At the r²SCAN level, RePt3 (space group R-3m) shows a cell volume V (hexagonal axes, Z = 6) of 362.4 Å³.
According to r²SCAN, InAlNAs (space group Pmm2) has a cell volume V of 72.96 Å³ and a number of formula units Z of 1.
According to PET-OMAD-S (machine-learned potential), Pb2SSe (space group P4/mmm) has a cell volume V of 108.4 Å³, a number of atoms in the cell of 4 and a volume per atom of 27.11 Å³.
At the PBEsol level, La2Pd2PNO2 (space group P4mm) shows a cell volume V (8 atoms) of 132.1 Å³ and a volume per atom of 16.51 Å³.
According to PBEsol, HfPdGe (space group P63mc) has a cell volume V of 102.2 Å³ and a number of atoms in the cell of 6.
According to PBEsol, Zn2Ga3AlO8 (space group R-3m) has a cell volume V (hexagonal axes, 42 atoms) of 427.3 Å³.
According to GFN1-xTB (tight binding), zincblende gallium monoarsenide has a cell volume V of 192.8 Å³, a number of formula units Z of 4 and a volume per atom of 24.10 Å³.
According to r²SCAN, Ti4SiC2Sb (space group P-6m2) has a cell volume V of 111.1 Å³ and a number of atoms in the cell of 8.